Calculated properties

| crystal | symmetry | method | remark | result |
|---|---|---|---|---|
| NaGaTe2 | I-42d, #122 | r²SCAN | - | unit cell volume (16 atoms) 541.3 Å³; volume per atom 33.83 Å³ |
| CoNiSi$_{2}$ | #31 | GFN1-xTB (tight binding) | - | unit-cell volume (8 atoms) 102.7 Å³ |
| Au4NiAgSn6 | P3m1 | PET-OMat-S (machine-learned potential) | - | conventional cell volume (Z = 1) 272.2 Å³ |
| ordered InTe$_{0.5}$Se$_{0.375}$S$_{0.125}$ | #156 | r2SCAN+D3(BJ) | - | unit cell volume (16 atoms) 516.1 Å³ |
| TiMn2Pt3 | Cmmm | r²SCAN | not the ground state; doubtful | unit cell volume (Z = 4) 361.1 Å³ |
| Rb4AuCl3 | Pm-3m | HSE | - | volume of the conventional unit cell (Z = 1) 311.5 Å³ |
| Nb$_{17}$V$_{6}$Tc$_{8}$O$_{16}$ | #123 | r²SCAN | - | cell volume V (Z = 1) 605.8 Å³ |
| CsIr$_{2}$B$_{2}$ | #139 | r²SCAN | - | conventional cell volume (Z = 2) 206.9 Å³; volume per atom 20.69 Å³ |